DFT results

Task: estimate the GGA-PBEsol result for TaV3Ir2Co4 intermetallic [Amm2, #38].
Answer: unit-cell volume (20 atoms) 247.1 Å³ and volume per atom 12.35 Å³

Task: estimate the PET-OMat-S (machine-learned potential) result for MoCr8 intermetallic [I4/mmm, #139].
Answer: volume of the conventional unit cell (Z = 2) 217.7 Å³ and volume per atom 12.09 Å³